Computed values

[r2SCAN] ScZrAu2Ga2 (space group P-6m2), (0001) surface, ending in half a plane of Sc over Au: work function φ = 2.74 eV
[r2SCAN] LuCu4In(100) surface (space group F-43m): work function φ = 3.27 eV
[HISS] YB (space group Cmcm), (100) surface, 5.3 Å film: work function φ = 3.73 eV
[r2SCAN+SOC] Ta5W(010) surface (space group Cmmm), d_slab = 6.9 Å: work function φ = 4.87 eV
[HSE06] ScZrSi (space group P4/nmm), (100) surface, 4.0 Å film: work function φ = 3.02 eV
[PBEsol] Ir3Cu4Al3(100) surface (space group P2/m), d_slab = 5.6 Å: work function φ = 4.63 eV
[r2SCAN] V6Si5(010) surface (space group Ibam), top layer a half-occupied layer of Si, then VSi: work function φ = 4.44 eV
[r2SCAN+rVV10+SOC] Nb3SiN (space group Cmcm), (110) surface, 9.4 Å film: work function φ = 3.89 eV
[r2SCAN] ZrSb(021) surface (space group Cmcm), top layer Zr, then Sb and 2 Zr: work function φ = 3.77 eV
[r2SCAN+D3(BJ)-ATM] YRhPdZn(110) surface (space group F-43m), d_slab = 6.8 Å: work function φ = 3.58 eV
[BEEF-vdW] Sc3SnO (space group P4/mbm), (100) surface, 12.3 Å film: work function φ = 2.97 eV
[r2SCAN] CoNiSi (space group Pnma), (001) surface: work function φ = 4.60 eV